DFT results

[r²SCAN+rVV10] AgW2O2F9 (No. 13): calculated least direct gap = 3.25 eV, calculated band gap with spin-orbit coupling = 3.04 eV
[HSE06] C16H22CdN4O8 (No. 2): calculated least direct gap = 3.27 eV, calculated band gap with spin-orbit coupling = 3.18 eV
[G0W0@r²SCAN] antifluorite Mg2Ge, at the r2SCAN geometry: calculated least direct gap = 1.99 eV; vs lab value: smallest direct gap = 1.64 eV
[HSE06] Y5Bi3O12 (No. 229): calculated least direct gap = 3.92 eV, calculated band gap with spin-orbit coupling = 3.84 eV
[HSE06] Li2Cu2Br5 (No. 2): calculated least direct gap = 0.75 eV
[HSE06] zinc-blende BeSe (F-43m): calculated least direct gap = 5.43 eV, density = 4.28 g/cm³; vs lab value: smallest direct gap = 5.5 eV (zincblende, direct gap at zone centre), density = 4.32 g/cm³
[HSE06] FePdCl6 (No. 15): calculated least direct gap = 1.87 eV
[GW (G0W0@r²SCAN)] Bi2GeTe4 (No. 166): calculated least direct gap = 1.03 eV, quasiparticle weight at valence top = 0.76, quasiparticle weight at conduction bottom = 0.78; vs lab value: band gap = 0.2 eV (0 K)
[HSE06] K3CrBr6 (No. 14): calculated least direct gap = 3.38 eV
[HSE06] Cs2PaO4 (I4/mmm): calculated least direct gap = 0.72 eV
[r²SCAN+U] FePaTcO6 (P-31c): calculated least direct gap = 1.42 eV, calculated band gap with spin-orbit coupling = 1.22 eV
[HSE06] LiSbO3 (No. 52): calculated least direct gap = 4.28 eV, calculated band gap with spin-orbit coupling = 4.29 eV